Computed values

At the DFT (r2SCAN) level, CuZnSi2O6 (space group C2/c) (remark: has imaginary modes) shows a largest imaginary phonon frequency of -36 1/cm, a highest phonon frequency ω_max of 1129 1/cm and a frequency of the highest longitudinal optical (LO) mode at the Γ point of 1129 1/cm.

According to DFT (r2SCAN), MgSr3Ge2O8 (space group P-3m1, trigonal) (remark: has imaginary modes) has a largest imaginary phonon frequency of -92 1/cm, a highest phonon frequency ω_max of 928 1/cm and a frequency of the highest longitudinal optical (LO) mode at the Γ point of 928 1/cm.

According to DFT (r2SCAN), K3LaP2O8 (space group P21/m, monoclinic) (remark: has imaginary modes) has a largest imaginary phonon frequency of -52 1/cm, a highest phonon frequency ω_max of 1123 1/cm and a frequency of the highest longitudinal optical (LO) mode at the Γ point of 1123 1/cm.

According to r2SCAN+rVV10, AgLaSrTeS2 (space group Cmcm, orthorhombic) (remark: has imaginary modes) has a largest imaginary phonon frequency of -18 1/cm, a highest phonon frequency ω_max of 269 1/cm and a frequency of the highest longitudinal optical (LO) mode at the Γ point of 269 1/cm.

According to DFT (r2SCAN), TaRu3Ca2Ba6O18 (space group P3m1, trigonal) (remark: has imaginary modes) has a largest imaginary phonon frequency of -66 1/cm, a highest phonon frequency ω_max of 853 1/cm and a frequency of the highest longitudinal optical (LO) mode at the Γ point of 852 1/cm.

According to r2SCAN+U, Fe4CoLa3Sr2O15 (space group R3m, rhombohedral) (remark: has imaginary modes) has a largest imaginary phonon frequency of -149 1/cm.

At the DFT (r2SCAN) level, tetragonal strontium zirconium trioxide (remark: has imaginary modes) shows a largest imaginary phonon frequency of -84 1/cm and a highest phonon frequency ω_max of 808 1/cm.

According to r2SCAN+rVV10, PaNaCsCl6 (space group P-31c, trigonal) (remark: has imaginary modes) has a largest imaginary phonon frequency of -15 1/cm, a highest phonon frequency ω_max of 300 1/cm and a frequency of the highest longitudinal optical (LO) mode at the Γ point of 300 1/cm.

At the DFT (r2SCAN) level, Ti3CaSr2O9 (space group P4/mmm, tetragonal) (remark: has imaginary modes) shows a largest imaginary phonon frequency of -145 1/cm, a highest phonon frequency ω_max of 868 1/cm and a frequency of the highest longitudinal optical (LO) mode at the Γ point of 849 1/cm.

At the DFT (r2SCAN) level, magnetoplumbite-type lead hexaaluminate (remark: has imaginary modes) shows a largest imaginary phonon frequency of -129 1/cm, a highest phonon frequency ω_max of 897 1/cm and a frequency of the highest longitudinal optical (LO) mode at the Γ point of 892 1/cm.

According to r2SCAN+rVV10, SrLaAgSeS2 (space group Cmcm) (remark: has imaginary modes) has a largest imaginary phonon frequency of -30 1/cm, a highest phonon frequency ω_max of 275 1/cm and a frequency of the highest longitudinal optical (LO) mode at the Γ point of 275 1/cm.

According to DFT (r2SCAN), monoclinic lithium metavanadate (space group C2/c, monoclinic) (remark: has imaginary modes) has a largest imaginary phonon frequency of -47 1/cm, a highest phonon frequency ω_max of 1048 1/cm and a frequency of the highest longitudinal optical (LO) mode at the Γ point of 1042 1/cm.